DFT results

CrMnCo$_{2}$ (P4/mmm) / r²SCAN / ρ × λ (worst axis) 11.8 ×10⁻¹⁶ Ω m² / spin polarisation of the current 72 %
Ca$_{4}$RhAu$_{2}$ (R$\bar{3}$m) / r²SCAN / ρ × λ (worst axis) 26.6 ×10⁻¹⁶ Ω m²
Ca8Pd3Ag2 (Cmmm) / r²SCAN / ρ × λ (worst axis) 27.4 ×10⁻¹⁶ Ω m²
BaNiCuGe$_{2}$ (I$\bar{4}$m2) / r²SCAN / ρ × λ (worst axis) 27.1 ×10⁻¹⁶ Ω m²
Sr$_{2}$TaIr$_{4}$Ge$_{3}$ (P$\bar{4}$m2) / r²SCAN / ρ × λ (worst axis) 140 ×10⁻¹⁶ Ω m²
Ni$_{2}$PdSi (Cmcm) / r²SCAN / ρ × λ (worst axis) 12.1 ×10⁻¹⁶ Ω m²
In$_{5}$Ga$_{5}$Sn (P$\bar{6}$m2) / r²SCAN / ρ × λ (worst axis) 11.6 ×10⁻¹⁶ Ω m²
Zr$_{6}$IrGa$_{2}$ (P$\bar{6}$2m) / r²SCAN / ρ × λ (worst axis) 19.6 ×10⁻¹⁶ Ω m²
CrNi$_{2}$ (Cmcm) / r²SCAN / ρ × λ (worst axis) 14.3 ×10⁻¹⁶ Ω m²
SrPdCuAl (R3m) / r²SCAN / ρ × λ (worst axis) 35.8 ×10⁻¹⁶ Ω m²
SrPd$_{2}$P$_{2}$ (P4/mmm) / r²SCAN / ρ × λ (worst axis) 18.9 ×10⁻¹⁶ Ω m²
La$_{3}$Cu$_{4}$P$_{4}$O$_{2}$ (I4/mmm) / r²SCAN / ρ × λ (worst axis) 133 ×10⁻¹⁶ Ω m²